YBiAl3Se5 (P-31m) by r²SCAN+rVV10 (remark: the crystal is unstable) => reaction energy for release of solid selenium 1.39 eV per Se atom
RbScSe2 (P6_3/mmc) by r²SCAN+rVV10 => reaction energy for release of solid selenium 3.57 eV per Se atom, relative mass loss Δm/m0 for the first Se removal step 13.7 %